{"compound": "hcp palladium", "method": "PBE", "unit-cell volume (2 atoms) [Å³]": 30.76}